DFT results

At the r²SCAN level, LaRuIrSi2 (space group I-4m2) shows an interband ε2 (3 eV) of 12 and an interband ε2 (5 eV) of 11.
At the r²SCAN level, YNbRu2 (space group Fm-3m, no. 225) shows an interband ε2 (3 eV) of 20 and an interband ε2 (5 eV) of 9.6.
At the r²SCAN level, Ca2YGa8 (space group Immm, no. 71) shows an interband ε2 (3 eV) of 17 and an interband ε2 (5 eV) of 7.5.
At the r²SCAN level, Lu5NiPb3 (space group P63/mcm) shows an interband ε2 (0.5 eV) of 57, an interband ε2 (0.75 eV) of 41, an interband ε2 (1 eV) of 26, an interband ε2 (1.25 eV) of 22, an interband ε2 (1.5 eV) of 20 and an interband ε2 (2 eV) of 19.
According to r²SCAN, SrAu3Ge (space group P4/nmm, no. 129) has an interband ε2 (0.5 eV) of 24, an interband ε2 (0.75 eV) of 23, an interband ε2 (1 eV) of 28, an interband ε2 (1.25 eV) of 22, an interband ε2 (1.5 eV) of 20 and an interband ε2 (2 eV) of 17.
According to r²SCAN, Yb2Cu2Al (space group Immm, no. 71) has an interband ε2 (0.5 eV) of 80, an interband ε2 (0.75 eV) of 83, an interband ε2 (1 eV) of 47, an interband ε2 (1.25 eV) of 39, an interband ε2 (1.5 eV) of 28 and an interband ε2 (2 eV) of 16.
At the r²SCAN level, TiNbSi (space group P-62m) shows an interband ε2 (0.5 eV) of 62, an interband ε2 (0.75 eV) of 37, an interband ε2 (1 eV) of 34, an interband ε2 (1.25 eV) of 30, an interband ε2 (1.5 eV) of 36 and an interband ε2 (2 eV) of 30.
At the r²SCAN level, Au2InSn2 (space group P2_1/m, no. 11) shows an interband ε2 (0.5 eV) of 143, an interband ε2 (0.75 eV) of 102, an interband ε2 (1 eV) of 70, an interband ε2 (1.25 eV) of 49, an interband ε2 (1.5 eV) of 38 and an interband ε2 (2 eV) of 25.
According to r²SCAN, LaGaSi (space group Pmma, no. 51) has an interband ε2 (0.5 eV) of 48, an interband ε2 (0.75 eV) of 38, an interband ε2 (1 eV) of 32, an interband ε2 (1.25 eV) of 33, an interband ε2 (1.5 eV) of 30 and an interband ε2 (2 eV) of 19.
At the r²SCAN level, Mg4Ga3 (space group P6_3/m, no. 176) shows an interband ε2 (0.5 eV) of 239, an interband ε2 (0.75 eV) of 156, an interband ε2 (1 eV) of 86, an interband ε2 (1.25 eV) of 64, an interband ε2 (1.5 eV) of 45 and an interband ε2 (2 eV) of 20.
According to r²SCAN, Y2TiIr2 (space group C2/c, no. 15) has an interband ε2 (3 eV) of 16 and an interband ε2 (5 eV) of 9.1.
At the r²SCAN level, RhCu2Zn3 (space group Cmmm, no. 65) shows an interband ε2 (0.5 eV) of 98, an interband ε2 (0.75 eV) of 48, an interband ε2 (1 eV) of 32, an interband ε2 (1.25 eV) of 24, an interband ε2 (1.5 eV) of 22 and an interband ε2 (2 eV) of 12.
According to r²SCAN, Ta4Nb2W3 (space group P-3m1, no. 164) has an interband ε2 (0.5 eV) of 77, an interband ε2 (0.75 eV) of 23, an interband ε2 (1 eV) of 14, an interband ε2 (1.25 eV) of 13, an interband ε2 (1.5 eV) of 13 and an interband ε2 (2 eV) of 19.
At the r²SCAN level, Ca3Ag2Ge4 (space group C2/m, no. 12) shows an interband ε2 (0.5 eV) of 29, an interband ε2 (0.75 eV) of 26, an interband ε2 (1 eV) of 17, an interband ε2 (1.25 eV) of 11, an interband ε2 (1.5 eV) of 12 and an interband ε2 (2 eV) of 11.
According to r²SCAN, CaNiRhSi2 (space group I-4m2, no. 119) has an interband ε2 (3 eV) of 10 and an interband ε2 (5 eV) of 4.7.
At the r²SCAN level, La2Pt4CuZn3 (space group P-4m2, no. 115) shows an interband ε2 (3 eV) of 13 and an interband ε2 (5 eV) of 6.8.